Crystal, Theory, Remark, Phonon heat capacity Cv(100 K) in the harmonic approximation [J/g·K], Phonon heat capacity Cv(150 K) in the harmonic approximation [J/g·K], Phonon heat capacity Cv(200 K) in the harmonic approximation [J/g·K], Phonon heat capacity Cv(250 K) in the harmonic approximation [J/g·K], Phonon heat capacity Cv(300 K) in the harmonic approximation [J/g·K], Phonon heat capacity Cv(400 K) in the harmonic approximation [J/g·K]
"non-crystalline C:H (9 at.% H, density 3.464 g/cm³)", r2SCAN+rVV10, a learned potential made the glass; the glass is under strong stress, 0.0329, 0.111, 0.234, 0.386, 0.553, 0.880